| formula | symmetry | functional | result |
|---|---|---|---|
| RbBiS2 | R-3m | HSE06 + SOC | thermoelectric power of the undoped crystal at 900 K -498 μV/K |
| LaMgSn2 | I-42m | HSE06 + SOC | thermoelectric power of the undoped crystal at 300 K -1 μV/K; thermoelectric power of the undoped crystal at 600 K 4 μV/K; thermoelectric power of the undoped crystal at 900 K 12 μV/K |